Computed values

According to EAM (force field), rhombohedral titanium monoaluminide [R-3m, rhombohedral] has a cell volume V (hexagonal axes, 6 atoms) of 105.3 Å³ and a volume per atom of 17.55 Å³.
According to DFT (PBEsol), NaNbO3 [R3c] has a cell volume V (hexagonal axes) of 357.5 Å³ and a number of atoms in the cell of 30.
According to DFT (r2SCAN), cubic Ni4Al3Ge [Im-3m, cubic] has a cell volume V of 188.6 Å³ and a number of atoms in the cell of 16.
At the hybrid DFT (HSE06) level, orthorhombic Zr4TiSn3O16 [Pmm2, orthorhombic] shows a cell volume V of 292.7 Å³, a number of formula units Z of 1 and a volume per atom of 12.20 Å³.
At the DFT (r2SCAN) level, cubic HfPdAuZn [F-43m, cubic] shows a cell volume V of 268.0 Å³, a number of formula units Z of 4 and a volume per atom of 16.75 Å³.
At the revPBE level, rhombohedral ZrSi3O8 [R3m, rhombohedral] shows a cell volume V (hexagonal axes) of 740.5 Å³ and a number of atoms in the cell of 36.
According to DFT (r2SCAN), InAgZn [P-6m2] has a cell volume V (Z = 1) of 58.01 Å³.
At the DFT (r2SCAN) level, monoclinic Y2CuGe [P2_1/m, monoclinic] shows a cell volume V (Z = 2) of 179.0 Å³.
According to SOGGA, orthorhombic ordered Ge0.25Sn0.75 [Cmme, orthorhombic] has a cell volume V of 528.6 Å³ and a number of atoms in the cell of 16.
According to hybrid DFT (HSE06), orthorhombic Al2Si2O7 [Fdd2, orthorhombic] has a cell volume V (Z = 8) of 910.8 Å³.
According to DFT (r2SCAN), orthorhombic Zr3Pt3Al2Ga [Amm2, orthorhombic] (remark: doubtful: it relaxed to a cell whose proportions differ from the given one's by over 8%) has a cell volume V (18 atoms) of 319.0 Å³ and a volume per atom of 17.72 Å³.
According to r2SCAN+SOC, tetragonal Ru2Cu [I4/mmm, tetragonal] has a cell volume V of 78.25 Å³ and a number of atoms in the cell of 6.
At the DFT (r2SCAN) level, hexagonal Ti3Ru2Tl3 [P-62m, hexagonal] shows a cell volume V of 145.1 Å³ and a number of formula units Z of 1.
At the N12 level, Ga2NAs [P3m1] shows a cell volume V of 131.9 Å³, a number of atoms in the cell of 8 and a volume per atom of 16.48 Å³.
At the DFT (PBEsol) level, tetragonal YNbO4 [I41/a] shows a cell volume V of 291.1 Å³, a number of atoms in the cell of 24 and a volume per atom of 12.13 Å³.
According to DFT (PBE), cubic Fe3Ge [Pm-3m, cubic] has a cell volume V of 48.12 Å³ and a number of atoms in the cell of 4.
According to AM05, orthorhombic BaTiP2 [Cmcm, orthorhombic] has a cell volume V of 377.6 Å³ and a number of atoms in the cell of 16.
At the DFT (r2SCAN) level, monoclinic Ca3Y2Sb4 [Pc, monoclinic] shows a cell volume V of 541.3 Å³ and a number of formula units Z of 2.
According to DFT (r2SCAN), tetragonal Fe4Ir [I4/m, tetragonal] has a cell volume V (Z = 2) of 124.4 Å³.
At the SG4 level, tetragonal La5As4Sb [I4/mmm, tetragonal] shows a cell volume V of 587.2 Å³ and a number of formula units Z of 2.
According to DFT (r2SCAN), Ba2Sr5Ca5 [C2/m] has a cell volume V (Z = 2) of 1255 Å³.
At the DFT (r2SCAN) level, La2Pt2Au3 [C2/m] shows a cell volume V (14 atoms) of 308.8 Å³ and a volume per atom of 22.06 Å³.
At the PET-OMAD-S (machine-learned potential) level, In5GaSb6 [P3m1] shows a cell volume V of 403.1 Å³ and a number of formula units Z of 1.
According to hybrid DFT (HSE06), hexagonal Ti3ZnC [P6_3/mmc, hexagonal] has a cell volume V of 139.3 Å³ and a number of formula units Z of 2.